When BaLuO6I (space group P312) is calculated with MACE-MPA-0 (machine-learned potential), the unit-cell volume is 154.2 Å³ and the number of formula units Z is 1.
When Ta7WBTe (space group Cmcm) is calculated with r2SCAN+rVV10, the unit-cell volume is 692.4 Å³, the number of formula units Z is 4 and the volume per atom is 17.31 Å³.
We ran DFT-PBEsol on MnPtBr6 (manganese platinum bromide) (space group R-3) and found that its unit cell volume (hexagonal axes) is 601.2 Å³ and its number of atoms in the cell is 24.
When the W-Ru-Ni compound W2Ru3Ni (space group Cm) is calculated with PET-MAD-S 1.6 (machine-learned potential), the unit cell volume (Z = 2) is 167.7 Å³ and the volume per atom is 13.97 Å³.
We ran DFT-PBEsol on Ba2CuSi3 (barium copper silicide) (space group Fmmm) and found that its volume of the unit cell is 1167 Å³, its number of atoms in the cell is 48 and its volume per atom is 24.31 Å³.
When the Sr-Ca-Ag compound SrCaAg2 (space group Fm-3m) is calculated with DFT-r2SCAN, the conventional cell volume (16 atoms) is 439.4 Å³.
When monoclinic InGaO3 (space group C2/m) is calculated with DFT-PBEsol, the cell volume V is 247.2 Å³, the number of atoms in the cell is 20 and the volume per atom is 12.36 Å³.
We ran HSE06+D3 on Ag2GeTeS2 (space group Cmc21) and found that its unit cell volume (24 atoms) is 580.3 Å³ and its volume per atom is 24.18 Å³.